Calculations on Ba1 Cu1 Sb1 Se3 (space group Cc, monoclinic) with HSE yield a calculated least direct gap of 1.63 eV and a density of 5.81 g/cm³.